Computed values

According to DFT (r2SCAN), PrRhGe3 (space group I4mm, No. 107) has a 5d orbital population per Pr atom (occupied states) of 2.2, a barycentre of the filled part of the Pr 5d band referenced to the Fermi energy of -3.03 eV, a 4d orbital population per Rh atom (occupied states) of 8.4, a barycentre of the filled part of the Rh 4d band referenced to the Fermi energy of -3.25 eV, a 4s orbital population per Ge atom (occupied states) of 1.4 and a barycentre of the filled part of the Ge 4s band referenced to the Fermi energy of -8.78 eV. According to MACE-MPA-0 (machine-learned potential), Co4Ni3Ru (space group P2/m, No. 10) has an enthalpy of formation of 0.09 eV/atom. At the DFT (r2SCAN) level, Gd2GeB2O8 (space group Pbcn, No. 60) shows a hole effective mass along [010] of 7.5 m_0, a hole mass parallel to the c-axis of 8.9 m_0 and an effective mass of holes in the a direction of 16 m_0. At the r2SCAN+rVV10 shifted to the HSE06 gap level, C18H9BBrF2N3 (space group P-1, No. 2) shows a principal refractive index at 589 nm (43° from b) of 1.60, a 589 nm refractive index along an indicatrix axis inclined at 14° to a of 2.27 and a refractive index n for 589 nm light polarised at 41° to the c axis of 4.01. At the r2SCAN+rVV10 level, Ag3TeSe2 (space group P2_1/m, No. 11) shows a stiffness matrix element C46 of 0.5 GPa. According to DFT (r2SCAN), Na3Al(HPO4)(PO4)(OH) (space group C2/m, No. 12) has an electron Fröhlich coupling constant of 3.81, an Eb (electron polaron) of 209 meV, a polaron effective mass m*p (electron) of 1.3 m_0 and an average LO phonon energy of 52 meV. At the SCAN level, YNi4In (space group F-43m, No. 216) shows a density of states N(E) averaged over approximately EF ± 0.4 eV of 0.746 states/eV per atom. At the HSE06 with spin–orbit coupling level, electrons in ZnAs2 (space group P21/c) shows a Seebeck coefficient α for a doping density of 1e+18/cm³ at 900 K of -506 uV/K, a Seebeck coefficient α for a doping density of 1e+19/cm³ at 900 K of -340 uV/K, a Seebeck coefficient α for a doping density of 1e+20/cm³ at 900 K of -202 uV/K and a Seebeck coefficient α for a doping density of 1e+21/cm³ at 900 K of -93 uV/K.